Calculations on AgNbO4 (P-1, no. 2) with DFT (r2SCAN) yield a cell volume V of 151.9 Å³ and a number of atoms in the cell of 12.
With DFT (r2SCAN), we obtain for Sr2SmSbO6 (P21/c) a volume of the unit cell (20 atoms) of 290.4 Å³ and a volume per atom of 14.52 Å³.
With PET-OMat-S (machine-learned potential), we obtain for AsFe2Ni (I-4, no. 82) a cell volume V of 393.2 Å³ and a number of formula units Z of 8.
With r2SCAN+rVV10, we obtain for BeF12Sb2 (P1, no. 1) a unit cell volume (Z = 1) of 187.3 Å³ and a volume per atom of 12.49 Å³.
With PET-MAD-S 1.6 (machine-learned potential), we obtain for Al2InN4Y (I-4, no. 82) a unit-cell volume of 212.2 Å³ and a number of formula units Z of 2.
Calculations on Cr5MnV6 (Immm, no. 71) with DFT (r2SCAN) yield a cell volume (24 atoms) of 305.0 Å³.
Calculations on As2OSSe (C2/m, no. 12) with SevenNet-0+D3(BJ) (machine-learned potential) yield a unit cell volume (20 atoms) of 399.5 Å³ and a volume per atom of 19.97 Å³.
Calculations on cubic SbTi3 with DFT (PBEsol) yield a unit cell volume (8 atoms) of 136.4 Å³ and a volume per atom of 17.05 Å³.